Simulation summary

CuAgK₂Cl₄ (Imma, no. 74) | r²SCAN+rVV10 | energy above hull 81 meV/atom | cohesive energy 3.19 eV/atom | density 3.15 g/cm³
CaTi2O5 (Pmmn) | r²SCAN | energy above hull 24 meV/atom | cohesive energy 6.59 eV/atom | density 3.49 g/cm³
barium indate (Ba₂In₂O₅) (Pmm2, no. 25) | r²SCAN | energy above hull 70 meV/atom | cohesive energy 4.81 eV/atom | density 6.50 g/cm³
YbReSi2O7 (C2) | r²SCAN | energy above hull 153 meV/atom | cohesive energy 6.18 eV/atom | density 6.69 g/cm³ | formation energy with spin-orbit coupling -2.651 eV/atom
ZnAg₅F₈ (I4̄, no. 82) | r²SCAN | energy above hull 26 meV/atom | cohesive energy 3.12 eV/atom | density 6.90 g/cm³
TbErGeBr2 (P3m1) | r²SCAN+rVV10 (remark: 4f levels left out) | energy above hull 1 meV/atom | density 6.55 g/cm³
CdLaB₅O₁₀ (P2₁/c, no. 14) | r²SCAN | energy above hull 0.0 meV/atom | cohesive energy 6.49 eV/atom | density 4.62 g/cm³
Cu₂Ba₃O₄Cl₂ (Pmma, no. 51) | r²SCAN | energy above hull 0.0 meV/atom | cohesive energy 4.72 eV/atom | density 5.35 g/cm³; vs measured: density = 5.38 g/cm³ (single crystal, 293 K, X-ray density, single-crystal X-ray diffraction)
Sr2Pb2GdCu3O8 (P4/mmm) | r²SCAN | energy above hull 11 meV/atom | cohesive energy 4.88 eV/atom | density 7.69 g/cm³ | formation energy with spin-orbit coupling -1.863 eV/atom
CoYS₃ (Pnma, no. 62) | r²SCAN | energy above hull 69 meV/atom | cohesive energy 4.94 eV/atom | density 4.77 g/cm³
TmTb₃Tl₄S₈ (R3̄m, no. 166) | r²SCAN+rVV10 (remark: 4f levels left out) | energy above hull 1 meV/atom | density 6.96 g/cm³ | formation energy with spin-orbit coupling -1.699 eV/atom
TlCaPS4 (P21/m) | r²SCAN+rVV10 | energy above hull 0.0 meV/atom | cohesive energy 3.97 eV/atom | density 3.95 g/cm³ | formation energy with spin-orbit coupling -1.032 eV/atom
double perovskite PtMgLa₂O₆ | r²SCAN | energy above hull 0.0 meV/atom | cohesive energy 5.98 eV/atom | density 7.89 g/cm³ | formation energy with spin-orbit coupling -2.763 eV/atom
TeSe2 (C2) | r²SCAN+rVV10 | energy above hull 0.0 meV/atom | cohesive energy 2.65 eV/atom | density 5.48 g/cm³ | formation energy with spin-orbit coupling -0.015 eV/atom
SnInScBr₆ (P312, no. 149) | r²SCAN+rVV10 | energy above hull 44 meV/atom | cohesive energy 3.41 eV/atom | density 4.07 g/cm³ | formation energy with spin-orbit coupling -1.264 eV/atom
InSrI₂Br (Cmcm, no. 63) | r²SCAN+rVV10 | energy above hull 56 meV/atom | cohesive energy 3.28 eV/atom | density 4.53 g/cm³ | formation energy with spin-orbit coupling -1.466 eV/atom
alpha-sodium disulfide | r²SCAN | energy above hull 0.0 meV/atom | cohesive energy 3.02 eV/atom | density 2.05 g/cm³; vs measured: density = 2.01 g/cm³ (α, Na2O2 type)
Co₂MgSbO₆ (R3, no. 146) | r²SCAN+U | energy above hull 33 meV/atom | density 5.79 g/cm³ | formation energy with spin-orbit coupling -1.780 eV/atom
CrCa₄N₄ (Pnma, no. 62) | r²SCAN | energy above hull 48 meV/atom | cohesive energy 4.49 eV/atom | density 3.00 g/cm³
tarbuttite (zinc hydroxyphosphate) | r²SCAN | energy above hull 0.0 meV/atom | cohesive energy 4.46 eV/atom | density 4.15 g/cm³; vs measured: density = 4.21 g/cm³ (tarbuttite, X-ray density)
OsCs₂I₂Cl₄ (I4/mmm, no. 139) | r²SCAN+rVV10 | energy above hull 28 meV/atom | cohesive energy 3.33 eV/atom | density 4.79 g/cm³ | formation energy with spin-orbit coupling -1.298 eV/atom
K₂MnC₂O₆ (R3̄m, no. 166) | r²SCAN+U | energy above hull 0.0 meV/atom | density 3.04 g/cm³
K2NaOCl (Amm2) | r²SCAN+rVV10 | energy above hull 61 meV/atom | cohesive energy 3.06 eV/atom | density 2.15 g/cm³
VK₂Cs₃F₉ (C2/m, no. 12) | r²SCAN+U | energy above hull 22 meV/atom | density 3.82 g/cm³